First-principles data

Compound & Symmetry & Case & Functional & Remark & Result \\
\hline
orthorhombic V$_2$ReMoS$_8$ & Pmm2, orthorhombic & neutral interstitial O atom (O$_{\mathrm{i}}$), pure-element reservoirs, 24-atom supercell & LDA & doubtful: it includes the strain energy of another functional's geometry & formation energy E$_f$ 0.64 eV \\
TaCr2 & P63/mmc & (10-11) surface, ending in TaCr over Cr & r2SCAN & - & E$_{vac}$ − E$_F$ 4.11 eV \\
Cs2AgAuCl6 & I4/mmm & - & r2SCAN+rVV10 & - & average atomic basin volume of cesium from Bader analysis 37.1 Å3; average atomic basin volume of silver from Bader analysis 17.5 Å3; average atomic basin volume of gold from Bader analysis 18.6 Å3; average atomic basin volume of chlorine from Bader analysis 29.0 Å3 \\
SrSn$_{0.25}$Zr$_{0.75}$O$_3$ & I4/mcm, tetragonal & random solid solution & r2SCAN & The cell didn't keep the structure that is given, since the atoms of one kind of site moved 0.35 Å together, so its values are those of a distorted form & ⟨Zr–O⟩ bond length 2.09 Å; ⟨Sn–O⟩ bond length 2.07 Å \\
tetragonal Y$_4$Pd & I$\bar{4}$2d, tetragonal & - & r2SCAN & - & electron count per formula unit in the interstitial region 0.14 \\
rhombohedral CuAsTeSe & R3m, rhombohedral & - & r2SCAN with spin–orbit coupling & - & spin splitting of the valence band 0.00 meV; valence-band spin-splitting coefficient α 0.21 eV Å; conduction-band spin splitting 23 meV \\
VPd$_3$ on top of ZnO(000$\bar{1}$) & - & - & r2SCAN with HSE06 band edges & this method failed its lab check & Schottky barrier height for electrons 0.36 eV; Schottky barrier height for holes 2.14 eV \\
trigonal TiNb$_3$CN$_3$ & P3m1, trigonal & - & HSE06 & - & theoretical bandgap 0.00 eV \\
rhombohedral CaSc$_3$In$_4$ & R$\bar{3}$m, rhombohedral & - & r2SCAN & - & electric field gradient V$_{zz}$ at Ca 0.45 ×10²¹ V/m²; asymmetry parameter η of the Ca EFG tensor 0.00; size of the Ca NMR quadrupolar coupling C$_Q$ 0.444 MHz; position of the highest-frequency peak in the calcium NQR spectrum 0.095 MHz \\
orthorhombic RhAl$_2$ & Cmcm, orthorhombic & - & HSE06 & - & density of states within about 0.2 eV of the Fermi energy 0.211 states/eV per atom \\
cubic ordered Hg$_{0.125}$Cd$_{0.875}$Te & F$\bar{4}$3m, cubic & - & r2SCAN+rVV10 & - & volume 34.6 A^3/atom \\
amorphous Si42Al35Y23 oxynitride with 11% N & - & - & a learned potential & - & ρ 3.291 g cm⁻³; atomic density (N) 77.231 atoms/nm³; cation coordination number (average) 4.686 \\